1. CoPSe in Pbca, orthorhombic, (001) surface plane, Se-terminated, with Co beneath, from the bulk band edges: HSE surface ionization energy 5.5 eV
2. ScWN3 in R3c, rhombohedral, (11-20) surface plane, terminated by a half layer of N, with a half layer of N and N beneath, from the bulk band edges: HSE surface ionization energy 6.9 eV